DFT results

[r2SCAN] Co3PO7 (space group R3m, no. 160) (remark: not the ground state): total spin moment = 10.61 μB per formula unit
[PW91] gamma′-Ni3Al (space group Pm-3m): net moment per formula unit = 0.75 μB